1. KCr9V6O20 (No. 2): r2SCAN+U cell volume (Z = 1) 389.9 Å³
2. Ni3SnO5 (P21/m): r2SCAN+U+rVV10 cell volume (Z = 8) 735.1 Å³
3. Ir6Zn3Al2Ga (Cmmm): SevenNet-0 (machine-learned potential) cell volume (Z = 2) 339.6 Å³
4. ZrSSe (P3m1): DFT (LDA) cell volume 202.2 Å³, number of formula units Z 3, volume per atom 22.46 Å³
5. Sc2NbSb (No. 123): PET-OMat-S (machine-learned potential) cell volume (4 atoms) 85.28 Å³
6. TaWCo6 (No. 123): EAM (force field) cell volume (Z = 1) 98.36 Å³
7. B3P2N (P3m1): PET-OMAD-S (machine-learned potential) cell volume (Z = 2) 115.4 Å³
8. SrPb5Te6 (No. 12): r2SCAN0 cell volume 841.0 Å³, number of atoms in the cell 24
9. Rb3Sm2AcTe6 (No. 12): r2SCAN+rVV10 cell volume 951.1 Å³, number of atoms in the cell 24
10. LaH2Br (No. 166): rev-vdW-DF2 cell volume (hexagonal axes) 443.7 Å³, number of atoms in the cell 24
11. Mg2HgZnS4 (No. 121): PET-OMat-S+D3(BJ) (machine-learned potential) cell volume 357.1 Å³, number of formula units Z 2, volume per atom 22.32 Å³
12. InBN2 (P-4m2): mBEEF cell volume (4 atoms) 39.84 Å³, volume per atom 9.961 Å³
13. MoGe (No. 221): HSEsol cell volume (Z = 1) 29.02 Å³
14. PtRh2O4 (No. 10): DFT-r2SCAN cell volume 157.8 Å³, number of formula units Z 2
15. S6O18 (No. 148): r2SCAN+D4 cell volume (hexagonal axes, Z = 3) 1014 Å³
16. Sr16CuHf15O45F3 (No. 1): DFT-r2SCAN cell volume 1098 Å³, number of formula units Z 1